With rMS-RPBEl, we obtain for PtAuBi2 in P-3m1 an average volume per atom of 24.2 A^3/atom.
Calculations on free carriers (electrons) in KC3O5N4H in P-1 with HSE06 + spin-orbit coupling (remark: The electrons are so heavy that they may hop rather than move in bands, which the calculation assumes) yield an absolute Seebeck coefficient S(T = 900 K) at doping level N = 1e+18 cm⁻³ of -795 μV K⁻¹, an absolute Seebeck coefficient S(T = 900 K) at doping level N = 1e+19 cm⁻³ of -597 μV K⁻¹, an absolute Seebeck coefficient S(T = 900 K) at doping level N = 1e+20 cm⁻³ of -398 μV K⁻¹ and an absolute Seebeck coefficient S(T = 900 K) at doping level N = 1e+21 cm⁻³ of -194 μV K⁻¹.
Calculations on half-Heusler ZrPtSn (uniaxially strained by +3% along [001], zero transverse strain) with PET-OMAD-S (machine-learned potential) yield a lowest optical-branch frequency at the BZ center (negative for an imaginary mode) of 153.5 1/cm.
With PBEsol, we obtain for NaFe2IO6 in R3 (remark: doubtful) a hole effective mass (harmonic mean over directions) of 1.573 m_e.
With AM05, we obtain for Ag4InSn2Sb in Pmm2 a theoretical energy gap of 0.00 eV.
With r2SCAN, we obtain for AgAlSe2O8 in C2/m (remark: doubtful) a hole effective mass (harmonic mean over directions) of 5.353 m_e.
Calculations on MgCd3S3Se in P3m1 (under an applied pressure of 3 GPa) with HSE03 yield a lowest optical-branch frequency at the BZ center (negative for an imaginary mode) of 30.90 1/cm.
Calculations on Ta4CdC2As in P-6m2 with LDA yield a near-Fermi-level density of states (DOS, window half-width ≈ 0.2 eV) of 0.340 states/eV per atom.